Calculated properties

Formula  Symmetry  Case  Theory  Remark  Result
post-perovskite MgGeO₃  -  nitrogen substitutional on oxygen, 8f site, fractional coordinates 0, 0.37, 0.56  r²SCAN with HSE06 band edges  -  unpaired electrons (charge +2) 1; unpaired electrons (charge +1) 0.00; unpaired electrons (charge 0) 1; unpaired electrons (charge -1) 0.00
La₄Si₂O₇Se₃  I4₁/amd  selenium-site vacancy, Wyck. 4a, frac. coords. 0 0.75 0.12  r²SCAN with HSE06 band edges  further charges may be stable  unpaired electrons (charge +2) 0.00; unpaired electrons (charge +1) 1; unpaired electrons (charge 0) 0.00
Ge3Sb2O9  P63/m  interstitial O  r²SCAN+rVV10 with HSE06 band edges  further charges may be stable  unpaired electrons (charge 0) 0.00; unpaired electrons (charge -1) 1; unpaired electrons (charge -2) 0.00
Ca3Si8P14  P21/c  N on P's site, site 4e at 0.42 0.68 0.72  r²SCAN with HSE06 band edges  -  unpaired electrons (charge +1) 1; unpaired electrons (charge 0) 0.00; unpaired electrons (charge -2) 0.00
SnCa₂O₄  Pbam  aluminum substitutional on tin  r²SCAN with HSE06 band edges  -  unpaired electrons (charge +3) 0.00; unpaired electrons (charge +2) 1; unpaired electrons (charge +1) 0.00; unpaired electrons (charge 0) 1; unpaired electrons (charge -1) 0.00
Li3Zn2SbO6  C2/m  Al on Zn's site  r²SCAN with HSE06 band edges  further charges may be stable  unpaired electrons (charge +1) 0.00; unpaired electrons (charge 0) 1
rhombohedral NbLiO₃  R3c  titanium interstitial defect  r²SCAN with HSE06 band edges  -  unpaired electrons (charge +4) 0.00; unpaired electrons (charge +3) 1; unpaired electrons (charge +2) 0.00
cotunnite-type CaF₂  -  copper interstitial defect  r²SCAN with HSE06 band edges  further charges may be stable  unpaired electrons (charge +2) 1; unpaired electrons (charge +1) 0.00; unpaired electrons (charge -1) 0.00